Calculated properties

Formula; Symmetry; Case; Method; Remark; Result
Rh2PdSb; I4/mmm; -; r²SCAN; -; "hyperbolic bandwidth 0.00 eV; average interband contribution to Im(ε) in the 800–2500 nm range 36"
Sc5GeTe5(100) slab; C2/m; thickness t = 6.0 Å; r²SCAN; -; electronic density of states near the Fermi level (within about 0.2 eV) 0.515 states/eV per atom
Mn3Sn(PO4)4; Pm; -; r2SCAN+U; -; ΔE to next VB (same spin) 1.27 eV
Pd3Au2Ga2; C2/m; ε_[001] = -1%, uniaxial; r²SCAN; -; c-axis length 7.287 Å
YMo2Fe5Co5; P-1; -; r²SCAN; -; "per-atom electron population of the occupied Co(3d) states 7.8; mean energy of the filled cobalt 3d states measured from the Fermi level -2.60 eV"
Hf2NbC3(10-10) slab; P-3m1; thickness t = 11.1 Å; r2SCAN+SOC; -; vacuum work function 3.81 eV
Ga7Ge2; I4/mmm; -; r²SCAN; -; theoretical energy band gap 0.00 eV
RbSrRhF6; P312; -; r2SCAN+SOC; -; formation energy per atom -2.82 eV atom⁻¹
a-Sn-Ga-Hf-O (cation ratio Sn:Ga:Hf = 67:17:16); -; -; r²SCAN; a learned potential made the glass; ε(0) 15.386
YCu4Si2; Cmmm; -; r²SCAN; -; "d_NN(Cu–Si) 2.33 Å; d_NN(Y–Si) 3.06 Å"
LaPdCuAl5; Imm2; -; r²SCAN; -; "unscreened Drude plasma energy 4.48 eV; minimum unscreened plasma energy over polarizations 4.03 eV; lowest plasmon energy ħω_pl 14.41 eV; α_s (opaque sample) 40 %; daylight transmittance of a 10 nm film 15 %; hyperbolic bandwidth 0.00 eV"
C16H19NO3; P-1; -; r2SCAN+rVV10 shifted to the HSE06 gap; -; "photon energy at which the direct absorption coefficient reaches 1 μm⁻¹ 4.86 eV; theoretical E_onset − E_g 0.06 eV; photon energy at which the direct absorption coefficient reaches 10 μm⁻¹ 4.88 eV; absorption coefficient at 589 nm from direct transitions 0.00 per μm; ideal solar cell efficiency for a 0.5 μm thick absorber with direct absorption only 0.0 %"
Y4TeSe5; C2/m; at 300 kelvin; r2SCAN+rVV10; -; "median mean free path Λ of thermal energy carriers 20 nm; median speed of heat-carrying phonons 1.8 km/s; median heat-carrier lifetime 12 ps"
CsNaHg2Br6; R-3; -; r2SCAN+rVV10; -; electron band mass 0.60 m_0
cubic BZO; -; substitutional yttrium on the barium site, 1 out of 8; GGA-PBEsol; -; "cell parameter a 4.155 Å; avg. dopant–NN distance (12 neighbors) 2.840 Å; ΔV/V (per-atom volumes) -1.858 %"
Ca2NiGa2; C2/m; -; r²SCAN; -; "ε_1 at 633 nm -7.8; imaginary relative permittivity (2nk) at 633 nm 18"
SrSb2B4O12; C2/c; -; r²SCAN; -; "stiffness matrix element C44 53.7 GPa; stiffness matrix element C55 54.5 GPa; stiffness matrix element C66 58.7 GPa; stiffness matrix element C15 35.8 GPa; stiffness matrix element C25 -11.5 GPa; stiffness matrix element C35 -22.2 GPa"
indium(I) sulfide; Cmcm; -; HSE12s; without LO-TO splitting; ω_max(Γ) 155 cm⁻¹
CuGaMo2O8; C2/c; -; r²SCAN; -; "electric field gradient V_zz at Cu -0.91 ×10²¹ V/m²; Cu-site field-gradient asymmetry parameter 0.33; unsigned quadrupole coupling constant (QCC) of Cu 4.82 MHz; highest zero-field quadrupole resonance frequency of the Cu nuclei 2.45 MHz; electric field gradient V_zz at Ga 2.49 ×10²¹ V/m²; Ga-site field-gradient asymmetry parameter 0.67"
Na2CdSiSe3Te; Cm; pressure: 0.5 GPa; SevenNet-l3i5 (machine-learned potential); -; average volume per atom 28.3 Å³ per atom
Ru2HfIn; P4/mmm; -; r²SCAN; -; "per-atom electron population of the occupied In(5p) states 2.1; mean energy of the filled indium 5p states measured from the Fermi level -3.26 eV"
La2PtZn; P2_1/m; -; r²SCAN; -; bulk resistivity times mean free path along the axis where the product is largest 20.6 ×10⁻¹⁶ Ω m²
gallia(100) slab; Pbcn; thickness t = 14.7 Å; HSE; -; surface IP 7.52 eV
CoGaGe; P4/nmm; -; GGA-PBEsol; -; "current-weighted electron mean free path at 300 K 8.9 nm; magnitude of the current spin polarization 0.0 %"